Simulation summary

At the r²SCAN+U and HSE06 level, Ni2InSbO6 (space group R3) shows a maximum longitudinal piezoelectric stress coefficient of 0.51 C/m2, a largest longitudinal piezoelectric charge coefficient of 2.6 pC/N, a maximum shear piezoelectric coefficient d of 4.6 pC/N, a hydrostatic piezoelectric strain coefficient (magnitude) of 1.1 pC/N, a longitudinal g_max of 27.6 mV m/N and a maximum piezoelectric coupling k² for the thickness mode of 0.9 %.
At the DFT-r2SCAN level, α-BeSO4 shows a maximum longitudinal piezoelectric stress coefficient of 0.11 C/m2, a largest longitudinal piezoelectric charge coefficient of 1.4 pC/N, a maximum shear piezoelectric coefficient d of 5.9 pC/N, a hydrostatic piezoelectric strain coefficient (magnitude) of 0.0 pC/N, a longitudinal g_max of 37.5 mV m/N and a maximum piezoelectric coupling k² for the thickness mode of 0.3 %.
At the r²SCAN and HSE06 level, SrPtIrO6 (space group P312) shows a maximum longitudinal piezoelectric stress coefficient of 0.18 C/m2, a largest longitudinal piezoelectric charge coefficient of 2.6 pC/N, a maximum shear piezoelectric coefficient d of 5.9 pC/N, a hydrostatic piezoelectric strain coefficient (magnitude) of 0.0 pC/N, a longitudinal g_max of 20.0 mV m/N and a maximum piezoelectric coupling k² for the thickness mode of 0.1 %.
At the r²SCAN+U and HSE06 level, Y2MnSnO6 (space group R3) shows a maximum longitudinal piezoelectric stress coefficient of 1.57 C/m2, a largest longitudinal piezoelectric charge coefficient of 10.4 pC/N, a maximum shear piezoelectric coefficient d of 8.3 pC/N, a hydrostatic piezoelectric strain coefficient (magnitude) of 9.4 pC/N, a longitudinal g_max of 70.6 mV m/N and a maximum piezoelectric coupling k² for the thickness mode of 10.5 %.
According to DFT-r2SCAN, GaNbO4 (space group Pnc2) has a maximum longitudinal piezoelectric stress coefficient of 1.33 C/m2, a largest longitudinal piezoelectric charge coefficient of 11.1 pC/N, a maximum shear piezoelectric coefficient d of 28.0 pC/N, a hydrostatic piezoelectric strain coefficient (magnitude) of 0.2 pC/N, a longitudinal g_max of 45.4 mV m/N and a maximum piezoelectric coupling k² for the thickness mode of 2.4 %.
According to DFT-r2SCAN, PbBAsO5 (space group P31) has a maximum longitudinal piezoelectric stress coefficient of 0.30 C/m2, a largest longitudinal piezoelectric charge coefficient of 1.9 pC/N, a maximum shear piezoelectric coefficient d of 4.3 pC/N, a hydrostatic piezoelectric strain coefficient (magnitude) of 1.4 pC/N, a longitudinal g_max of 11.9 mV m/N and a maximum piezoelectric coupling k² for the thickness mode of 0.3 %.
At the r²SCAN+U and HSE06 level, Ca2NiMnO6 (space group P312) shows a maximum longitudinal piezoelectric stress coefficient of 0.01 C/m2, a largest longitudinal piezoelectric charge coefficient of 0.1 pC/N, a maximum shear piezoelectric coefficient d of 3.8 pC/N, a hydrostatic piezoelectric strain coefficient (magnitude) of 0.0 pC/N, a longitudinal g_max of 1.8 mV m/N and a maximum piezoelectric coupling k² for the thickness mode of 0.0 %.
According to DFT-r2SCAN, Y3AlS6 (space group Cmc21) has a maximum longitudinal piezoelectric stress coefficient of 0.07 C/m2, a largest longitudinal piezoelectric charge coefficient of 1.2 pC/N, a maximum shear piezoelectric coefficient d of 2.7 pC/N, a hydrostatic piezoelectric strain coefficient (magnitude) of 1.4 pC/N, a longitudinal g_max of 10.5 mV m/N and a maximum piezoelectric coupling k² for the thickness mode of 0.1 %.